Simulation summary

1. Y3AsTe2 in C2/m, no. 12: r2SCAN+rVV10 atomic volume 27.5 A^3/atom
2. Sm5Tb3N8 in R-3m, no. 166: r²SCAN atomic volume 15.7 A^3/atom